At the r²SCAN + SOC level, electrons in Sr3BiAs (Pmmn, no. 59) (remark: The undoped crystal's own electrons and holes change the coefficient by 10 μV/K or more up to 10¹⁸ per cm³ at 900 K, and the second set's often at heavier doping and lower temperature too. Those values hang on the gap, and on giving electrons and holes the same relaxation time. r2SCAN usually makes a gap too narrow. HSE06 gives these bands a gap of 0.89 eV) shows a Seebeck coefficient at 300 K (doping 1e+18 per cm³) of -428 μV/K, a Seebeck coefficient at 300 K (doping 1e+19 per cm³) of -239 μV/K, a Seebeck coefficient at 300 K (doping 1e+20 per cm³) of -117 μV/K and a Seebeck coefficient at 300 K (doping 1e+21 per cm³) of -78 μV/K.
According to r²SCAN + SOC, holes in Ag2Zn3F8 (C2/m, no. 12) (remark: The holes are so heavy that they may hop rather than move in bands, which the calculation assumes) has a Seebeck coefficient at 300 K (doping 1e+18 per cm³) of 784 μV/K, a Seebeck coefficient at 300 K (doping 1e+19 per cm³) of 586 μV/K, a Seebeck coefficient at 300 K (doping 1e+20 per cm³) of 387 μV/K and a Seebeck coefficient at 300 K (doping 1e+21 per cm³) of 188 μV/K.
According to r²SCAN + SOC, electrons in CuAl3P2Se2 (P-4m2, no. 115) (remark: The undoped crystal's own electrons and holes change the coefficient by 10 μV/K or more up to 10¹⁸ per cm³ at 900 K, and the second set's often at heavier doping and lower temperature too. Those values hang on the gap, and on giving electrons and holes the same relaxation time. r2SCAN usually makes a gap too narrow. HSE06 gives these bands a gap of 1.87 eV) has a Seebeck coefficient at 300 K (doping 1e+18 per cm³) of -475 μV/K, a Seebeck coefficient at 300 K (doping 1e+19 per cm³) of -280 μV/K, a Seebeck coefficient at 300 K (doping 1e+20 per cm³) of -112 μV/K and a Seebeck coefficient at 300 K (doping 1e+21 per cm³) of -29 μV/K.
According to r²SCAN + SOC, electrons in ordered CdTe0.8Se0.2 (P3m1, no. 156) (remark: The undoped crystal's own electrons and holes change the coefficient by 10 μV/K or more up to 10¹⁸ per cm³ at 900 K, and the second set's often at heavier doping and lower temperature too. Those values hang on the gap, and on giving electrons and holes the same relaxation time. r2SCAN usually makes a gap too narrow. HSE06 gives these bands a gap of 0.89 eV) has a Seebeck coefficient at 300 K (doping 1e+18 per cm³) of -224 μV/K, a Seebeck coefficient at 300 K (doping 1e+19 per cm³) of -77 μV/K and a Seebeck coefficient at 300 K (doping 1e+20 per cm³) of -18 μV/K.
According to HSE06 + SOC, holes in SrMg5Sb4 (P-3m1, no. 164) has a Seebeck coefficient at 300 K (doping 1e+18 per cm³) of 360 μV/K, a Seebeck coefficient at 300 K (doping 1e+19 per cm³) of 179 μV/K, a Seebeck coefficient at 300 K (doping 1e+20 per cm³) of 71 μV/K and a Seebeck coefficient at 300 K (doping 1e+21 per cm³) of 18 μV/K.
According to HSE06 + SOC, electrons in ordered Mg0.9375Zn0.0625O (P4/mmm, no. 123) has a Seebeck coefficient at 300 K (doping 1e+18 per cm³) of -362 μV/K, a Seebeck coefficient at 300 K (doping 1e+19 per cm³) of -176 μV/K and a Seebeck coefficient at 300 K (doping 1e+20 per cm³) of -50 μV/K.
According to HSE06 + SOC, holes in Sr2TeF2 (I4/mmm, no. 139) has a Seebeck coefficient at 300 K (doping 1e+18 per cm³) of 670 μV/K, a Seebeck coefficient at 300 K (doping 1e+19 per cm³) of 472 μV/K, a Seebeck coefficient at 300 K (doping 1e+20 per cm³) of 274 μV/K and a Seebeck coefficient at 300 K (doping 1e+21 per cm³) of 93 μV/K.
According to r²SCAN + SOC, holes in calcium gluconate (C2, no. 5) (remark: The holes are so heavy that they may hop rather than move in bands, which the calculation assumes) has a Seebeck coefficient at 300 K (doping 1e+18 per cm³) of 695 μV/K, a Seebeck coefficient at 300 K (doping 1e+19 per cm³) of 497 μV/K, a Seebeck coefficient at 300 K (doping 1e+20 per cm³) of 297 μV/K and a Seebeck coefficient at 300 K (doping 1e+21 per cm³) of 94 μV/K.
According to r²SCAN + SOC, holes in Ba3Ga2HfO8 (P-3m1) (remark: The holes are so heavy that they may hop rather than move in bands, which the calculation assumes) has a Seebeck coefficient at 300 K (doping 1e+18 per cm³) of 724 μV/K, a Seebeck coefficient at 300 K (doping 1e+19 per cm³) of 526 μV/K, a Seebeck coefficient at 300 K (doping 1e+20 per cm³) of 329 μV/K and a Seebeck coefficient at 300 K (doping 1e+21 per cm³) of 143 μV/K.
According to HSE06 + SOC, holes in BaSr3Bi2O (I4mm) has a Seebeck coefficient at 300 K (doping 1e+18 per cm³) of 376 μV/K, a Seebeck coefficient at 300 K (doping 1e+19 per cm³) of 189 μV/K and a Seebeck coefficient at 300 K (doping 1e+20 per cm³) of 43 μV/K.
According to HSE06 + SOC, holes in BaPt (P63/mmc, no. 194) has a Seebeck coefficient at 300 K (doping 1e+18 per cm³) of -16 μV/K, a Seebeck coefficient at 300 K (doping 1e+19 per cm³) of -16 μV/K, a Seebeck coefficient at 300 K (doping 1e+20 per cm³) of -13 μV/K and a Seebeck coefficient at 300 K (doping 1e+21 per cm³) of 25 μV/K.
At the HSE06 + SOC level, holes in CaSn2O3 (Pnma, no. 62) shows a Seebeck coefficient at 300 K (doping 1e+18 per cm³) of 608 μV/K, a Seebeck coefficient at 300 K (doping 1e+19 per cm³) of 410 μV/K, a Seebeck coefficient at 300 K (doping 1e+20 per cm³) of 217 μV/K and a Seebeck coefficient at 300 K (doping 1e+21 per cm³) of 64 μV/K.
According to r²SCAN + SOC, electrons in NaAlSiO4 (P213) has a Seebeck coefficient at 300 K (doping 1e+18 per cm³) of -409 μV/K, a Seebeck coefficient at 300 K (doping 1e+19 per cm³) of -218 μV/K and a Seebeck coefficient at 300 K (doping 1e+20 per cm³) of -69 μV/K.
According to HSE06 + SOC, holes in K2Sn(NH2)6 (R-3) (remark: The holes are so heavy that they may hop rather than move in bands, which the calculation assumes) has a Seebeck coefficient at 300 K (doping 1e+18 per cm³) of 777 μV/K, a Seebeck coefficient at 300 K (doping 1e+19 per cm³) of 578 μV/K, a Seebeck coefficient at 300 K (doping 1e+20 per cm³) of 380 μV/K and a Seebeck coefficient at 300 K (doping 1e+21 per cm³) of 184 μV/K.
At the r²SCAN + SOC level, electrons in Ba2InO3Br (P4/nmm, no. 129) shows a Seebeck coefficient at 300 K (doping 1e+18 per cm³) of -371 μV/K, a Seebeck coefficient at 300 K (doping 1e+19 per cm³) of -185 μV/K and a Seebeck coefficient at 300 K (doping 1e+20 per cm³) of -57 μV/K.
At the HSE06 + SOC level, electrons in AuPS4 (P-1) shows a Seebeck coefficient at 300 K (doping 1e+18 per cm³) of -522 μV/K, a Seebeck coefficient at 300 K (doping 1e+19 per cm³) of -325 μV/K, a Seebeck coefficient at 300 K (doping 1e+20 per cm³) of -148 μV/K and a Seebeck coefficient at 300 K (doping 1e+21 per cm³) of -49 μV/K.
At the r²SCAN + SOC level, electrons in Ca2BiScO6 (P21/c, no. 14) shows a Seebeck coefficient at 300 K (doping 1e+18 per cm³) of -466 μV/K, a Seebeck coefficient at 300 K (doping 1e+19 per cm³) of -273 μV/K, a Seebeck coefficient at 300 K (doping 1e+20 per cm³) of -123 μV/K and a Seebeck coefficient at 300 K (doping 1e+21 per cm³) of -53 μV/K.
According to HSE06 + SOC, holes in Ag2B2SeS3 (C2, no. 5) has a Seebeck coefficient at 300 K (doping 1e+18 per cm³) of 493 μV/K, a Seebeck coefficient at 300 K (doping 1e+19 per cm³) of 301 μV/K, a Seebeck coefficient at 300 K (doping 1e+20 per cm³) of 156 μV/K and a Seebeck coefficient at 300 K (doping 1e+21 per cm³) of 94 μV/K.
According to HSE06 + SOC, holes in La4Ti3O12 (R-3, no. 148) has a Seebeck coefficient at 300 K (doping 1e+18 per cm³) of 679 μV/K, a Seebeck coefficient at 300 K (doping 1e+19 per cm³) of 482 μV/K, a Seebeck coefficient at 300 K (doping 1e+20 per cm³) of 294 μV/K and a Seebeck coefficient at 300 K (doping 1e+21 per cm³) of 136 μV/K.
According to HSE06 + SOC, holes in La3MoN5 (I4/mcm) has a Seebeck coefficient at 300 K (doping 1e+18 per cm³) of 653 μV/K, a Seebeck coefficient at 300 K (doping 1e+19 per cm³) of 456 μV/K, a Seebeck coefficient at 300 K (doping 1e+20 per cm³) of 265 μV/K and a Seebeck coefficient at 300 K (doping 1e+21 per cm³) of 98 μV/K.
At the r²SCAN + SOC level, electrons in magnesium scandium selenide spinel shows a Seebeck coefficient at 300 K (doping 1e+18 per cm³) of -411 μV/K, a Seebeck coefficient at 300 K (doping 1e+19 per cm³) of -221 μV/K, a Seebeck coefficient at 300 K (doping 1e+20 per cm³) of -84 μV/K and a Seebeck coefficient at 300 K (doping 1e+21 per cm³) of -48 μV/K.
According to HSE06 + SOC, holes in CuSnSeF (P4/nmm) has a Seebeck coefficient at 300 K (doping 1e+18 per cm³) of 611 μV/K, a Seebeck coefficient at 300 K (doping 1e+19 per cm³) of 413 μV/K, a Seebeck coefficient at 300 K (doping 1e+20 per cm³) of 221 μV/K and a Seebeck coefficient at 300 K (doping 1e+21 per cm³) of 69 μV/K.
At the r²SCAN + SOC level, electrons in ordered Mg0.25Cd0.75S (P-43m, no. 215) shows a Seebeck coefficient at 300 K (doping 1e+18 per cm³) of -290 μV/K, a Seebeck coefficient at 300 K (doping 1e+19 per cm³) of -119 μV/K and a Seebeck coefficient at 300 K (doping 1e+20 per cm³) of -32 μV/K.
At the r²SCAN + SOC level, electrons in Y4Zr3O12 (P-1, no. 2) shows a Seebeck coefficient at 300 K (doping 1e+18 per cm³) of -587 μV/K, a Seebeck coefficient at 300 K (doping 1e+19 per cm³) of -390 μV/K, a Seebeck coefficient at 300 K (doping 1e+20 per cm³) of -202 μV/K and a Seebeck coefficient at 300 K (doping 1e+21 per cm³) of -72 μV/K.